First-principles data

r2SCAN+rVV10 run on BiNi2Te2 in P63/mmc finished: mean Bader basin volume (Bi) = 22.2 Å³, mean Bader basin volume (Ni) = 13.3 Å³, mean Bader basin volume (Te) = 30.0 Å³
r²SCAN run on Y8S7 in Fm-3m finished: mean Bader basin volume (Y) = 17.9 Å³, mean Bader basin volume (S) = 27.1 Å³
r²SCAN run on Cu2AsS3 in Cmc21 finished: mean Bader basin volume (Cu) = 13.5 Å³, mean Bader basin volume (As) = 20.9 Å³, mean Bader basin volume (S) = 23.4 Å³
r²SCAN run on Ni13Ga5 in C2/m finished: mean Bader basin volume (Ni) = 11.2 Å³, mean Bader basin volume (Ga) = 11.2 Å³
r2SCAN+U run on elpasolite Cs2NaUCl6 finished: mean Bader basin volume (Cs) = 41.3 Å³, mean Bader basin volume (Na) = 8.8 Å³, mean Bader basin volume (U) = 21.2 Å³, mean Bader basin volume (Cl) = 36.0 Å³
r2SCAN+rVV10 run on C10H10N12O2Zn in P21/c finished: mean Bader basin volume (Zn) = 9.2 Å³, mean Bader basin volume (C) = 8.8 Å³, mean Bader basin volume (O) = 17.8 Å³, mean Bader basin volume (N) = 13.6 Å³, mean Bader basin volume (H) = 4.3 Å³
r2SCAN+rVV10 run on C14H14CuIN2O2 in Pc finished: mean Bader basin volume (N) = 13.4 Å³, mean Bader basin volume (H) = 6.3 Å³, mean Bader basin volume (Cu) = 14.9 Å³, mean Bader basin volume (C) = 10.0 Å³, mean Bader basin volume (O) = 18.4 Å³, mean Bader basin volume (I) = 46.4 Å³
r2SCAN+rVV10 run on C4H18Cl2CuN10O2 in P-1 finished: mean Bader basin volume (Cu) = 11.6 Å³, mean Bader basin volume (C) = 4.4 Å³, mean Bader basin volume (O) = 19.3 Å³, mean Bader basin volume (N) = 14.6 Å³, mean Bader basin volume (H) = 3.0 Å³, mean Bader basin volume (Cl) = 33.5 Å³
r²SCAN run on Fr(NH3)NH2 in Pnma finished: mean Bader basin volume (Fr) = 40.1 Å³, mean Bader basin volume (N) = 19.3 Å³, mean Bader basin volume (H) = 4.3 Å³
r²SCAN run on ScCoRh2B in P4/mmm finished: mean Bader basin volume (Sc) = 10.1 Å³, mean Bader basin volume (Co) = 12.8 Å³, mean Bader basin volume (Rh) = 17.8 Å³, mean Bader basin volume (B) = 6.6 Å³
r²SCAN run on La3Pt7Au2 in R-3m finished: mean Bader basin volume (La) = 20.0 Å³, mean Bader basin volume (Pt) = 19.8 Å³, mean Bader basin volume (Au) = 19.3 Å³
r²SCAN run on Sr2Pd4Sn3Si in P-4m2 finished: mean Bader basin volume (Sr) = 19.2 Å³, mean Bader basin volume (Pd) = 23.4 Å³, mean Bader basin volume (Sn) = 23.4 Å³, mean Bader basin volume (Si) = 20.0 Å³
r²SCAN run on Y2ReO5 in I4/m finished: mean Bader basin volume (Y) = 12.3 Å³, mean Bader basin volume (Re) = 12.6 Å³, mean Bader basin volume (O) = 13.5 Å³
r²SCAN run on Pr2MoC2 in P42/mnm finished: mean Bader basin volume (Pr) = 21.4 Å³, mean Bader basin volume (Mo) = 17.6 Å³, mean Bader basin volume (C) = 14.7 Å³
r²SCAN run on Mg3Cu4Zn2 in C2/m finished: mean Bader basin volume (Mg) = 6.3 Å³, mean Bader basin volume (Cu) = 18.8 Å³, mean Bader basin volume (Zn) = 18.5 Å³
r²SCAN run on Ca2PtTe4O10Cl2 in P-1 finished: mean Bader basin volume (Ca) = 12.2 Å³, mean Bader basin volume (Pt) = 19.3 Å³, mean Bader basin volume (Te) = 19.2 Å³, mean Bader basin volume (Cl) = 30.7 Å³, mean Bader basin volume (O) = 14.5 Å³